{"compound": "silicon triboride", "space_group": "Imma", "method": "r²SCAN", "conventional cell volume [Å³]": 651.5, "number of formula units Z": 16}
{"compound": "NdTcB₂O₈", "space_group": "P-1", "method": "r2SCAN+rVV10", "conventional cell volume [Å³]": 324.0, "number of atoms in the cell": 24}
{"compound": "Os3Ir2Be3B", "space_group": "Amm2", "method": "r²SCAN", "cell volume [Å³]": 200.2, "number of formula units Z": 2}
{"compound": "olivine lithium nickel phosphate", "method": "B3LYP", "conventional cell volume [Å³]": 282.2, "number of formula units Z": 4}
{"compound": "tetragonal yttrium pyrogermanate", "method": "r²SCAN", "unit cell volume [Å³]": 578.2, "number of atoms in the cell": 44}
{"compound": "U2NiAgSn2", "space_group": "P-6m2", "method": "PET-OMat-S (machine-learned potential)", "volume of the unit cell [Å³]": 125.0, "number of atoms in the cell": 6}
{"compound": "PdNi₂Cd₃", "space_group": "P4/mmm", "method": "HSE", "unit cell volume [Å³]": 93.55, "number of atoms in the cell": 6}
{"compound": "PbSnGePAs", "space_group": "P1", "method": "SOGGA", "conventional cell volume [Å³]": 126.6, "number of formula units Z": 1}
{"compound": "Sr₂Bi", "space_group": "I4/mmm", "method": "GGA-PBEsol", "unit-cell volume [Å³]": 455.4, "number of atoms in the cell": 12}
{"compound": "CrFePtCu", "space_group": "P-1", "method": "r²SCAN", "cell volume [Å³]": 213.0, "number of atoms in the cell": 16, "volume per atom [Å³]": 13.31}
{"compound": "SnSi₂O₆", "space_group": "C2", "method": "SevenNet-l3i5 (machine-learned potential)", "cell volume V (Z = 2) [Å³]": 265.9}
{"compound": "Ba₂MgCl₄I₂", "space_group": "I4/mmm", "method": "GGA-PBEsol", "conventional cell volume (18 atoms) [Å³]": 651.9}
{"compound": "Nb₂V₂C₃", "space_group": "C2/m", "method": "HSE12s+SOC", "volume of the conventional unit cell [Å³]": 155.2, "number of formula units Z": 2}
{"compound": "γ-lithium phosphate", "method": "GGA-PBEsol", "unit cell volume [Å³]": 314.5, "number of formula units Z": 4, "volume per atom [Å³]": 9.828}
{"compound": "AcTh₂P₂", "space_group": "P4/nmm", "method": "r²SCAN", "unit cell volume [Å³]": 597.8, "number of atoms in the cell": 20, "volume per atom [Å³]": 29.89}
{"compound": "BaTi₃Bi₅", "space_group": "P6/mmm", "method": "r2SCAN+rVV10", "conventional cell volume (Z = 1) [Å³]": 256.3}